1. hexagonal Nb2 O9 Pb4 [#176]: HSE06 unit cell volume (30 atoms) 484.5 Å³, volume per atom 16.15 Å³
2. monoclinic Co1 Ni1 Pt2 [#12]: PBEsol conventional cell volume 103.4 Å³, number of atoms in the cell 8, volume per atom 12.92 Å³
3. rhombohedral Mg1 O6 Sn2 Zn1 [#146]: PBEsol cell volume (hexagonal axes) 342.1 Å³, number of atoms in the cell 30
4. cubic B3 Mo1 Ni10 [#225]: r²SCAN unit cell volume 1113 Å³, number of formula units Z 8